First-principles data

With r2SCAN+U, we obtain for triclinic Na13Ni7O20 in No. 2 a V/N of 10.0 Å³/atom.
Calculations on BaSrMn3As4 in Amm2 with HSE06 yield a theoretical Eg of 0.41 eV.
With PET-OMAD-S (machine-learned potential), we obtain for orthorhombic SnMoO5 in No. 38 a V/N of 13.9 Å³/atom.
Calculations on orthorhombic SrPdHg2 in No. 63 with r2SCAN yield a theoretical Eg of 0.00 eV.
Calculations on hexagonal antiperovskite NaBa3N with PBE yield a V/N of 43.4 Å³/atom.
Calculations on trigonal ordered Sc0.5Al0.5N in No. 156 (-1.2% biaxial strain in the (0001) plane) with HSE06 yield a theoretical smallest valence-to-conduction band gap at the same k-point of 4.420 eV.
With r2SCAN, we obtain for orthorhombic CdCoMnSe4 in No. 74 a density ρ of 5.93 g cm⁻³, a formation energy ΔEcp relative to the most competing phases of 85 meV atom⁻¹, a cohesion energy of 3.28 eV per atom and an electronic density of states at the Fermi level N(EF) of 0.17 per eV per atom.
With PBE+D3(BJ), we obtain for rhombohedral Bi2Te2S in No. 166 (+1.2% biaxial strain in the (0001) plane) an E_strained − E_unstrained of 1.974 meV atom⁻¹ and a mean in-plane stress (negative in compression) of 0.848 GPa.
Calculations on tetragonal Ca2ZnAs2 in No. 139 with HSE06@PBE yield a theoretical smallest valence-to-conduction band gap at the same k-point of 1.538 eV.
Calculations on rhombohedral PtSnS in No. 146 with r2SCAN+rVV10 yield a density ρ of 9.94 g cm⁻³, a formation energy ΔEcp relative to the most competing phases of -118 meV atom⁻¹ and a cohesion energy of 4.90 eV per atom. Measurements on PtSnS (orthorhombic) find a density of 10.06 g/cm³ (X-ray density).
Calculations on rhombohedral CdBeSSe in No. 160 with PW91 yield a harmonic mean of the directional hole effective masses of 0.388 m₀.
Calculations on hexagonal beryllium (Be) in No. 194 with PBEsol yield a B0 of 124 GPa. When it is measured, the bulk modulus is 115.1 GPa.
With r2SCAN, we obtain for orthorhombic GdAu in No. 63 a shear modulus of 24 GPa and a Young's modulus of elasticity of 65 GPa.
Calculations on trigonal ordered Sc0.5In0.5N in No. 156 (-1% biaxial strain in the (0001) plane) with PBEsol on HSE06 bands + spin-orbit coupling (remark: doubtful) yield a hole mobility μ⊥ at 300 K (perpendicular to the strain plane) of 0.210 cm²/(V s).
Calculations on trigonal In2AlP3 in No. 156 with HSE06 yield a theoretical smallest valence-to-conduction band gap at the same k-point of 2.099 eV.
With LDA, we obtain for rock-salt scandium monoselenide in No. 225 a density of states within about 0.4 eV of the Fermi energy of 0.574 states/eV per atom.